tetragonal Np2Pd2In (P4/mbm) by MS-B86bl (remark: not the ground state) => unit cell volume (10 atoms) 217.6 Å³, volume per atom 21.76 Å³
tetragonal Lu5Pd2Bi (I4/mcm) by r²SCAN => unit cell volume 777.6 Å³, number of formula units Z 4
orthorhombic Ba2Te2SeS3 (Fmm2) by GGA-PBEsol => unit cell volume 896.5 Å³, number of atoms in the cell 32
trigonal Cd3Hg2ZnTe6 (P3m1) by LDA => unit cell volume (Z = 1) 387.7 Å³, volume per atom 32.31 Å³
tetragonal MnNiAl2 (P4/mmm) by GGA-PBEsol => unit cell volume 47.41 Å³, number of formula units Z 1, volume per atom 11.85 Å³
orthorhombic AgAl7 (Cmmm) by LDA => unit cell volume (Z = 2) 254.4 Å³
tetragonal Co2GaAl (P4/mmm) by r2SCAN+rVV10 => unit cell volume 45.11 Å³, number of formula units Z 1
monoclinic Co2WReO8 (P2) by GGA-PBE => unit cell volume (Z = 1) 130.8 Å³
trigonal ZnSnF6 (P312) by vdW-DF2 => unit cell volume (Z = 1) 108.9 Å³
α-NiMoO4 (C2/m) by SevenNet-l3i5 (machine-learned potential) => unit cell volume (Z = 8) 617.5 Å³, volume per atom 12.87 Å³
monoclinic ZrSi3O8 (P2/m) by rigid-ion Morse (force field) => unit cell volume 113.0 Å³, number of atoms in the cell 12
tetragonal AgSiF5 (I-4) by r²SCAN => unit cell volume 185.2 Å³, number of formula units Z 2
tetragonal Cs3Rb2Br2I3 (I4/mmm) by PET-OMAD-S (machine-learned potential) => unit cell volume 986.0 Å³, number of formula units Z 2
orthorhombic Cs2NiAuO4 (Fdd2) by r2SCAN+U+rVV10 => unit cell volume 1555 Å³, number of atoms in the cell 64
Mn3V2P4 (P63/mmc) by GGA-PBE => unit cell volume 254.0 Å³, number of atoms in the cell 18, volume per atom 14.11 Å³
cubic Li2AgSn (Fm-3m) by GGA-PBE => unit cell volume 278.2 Å³, number of atoms in the cell 16, volume per atom 17.39 Å³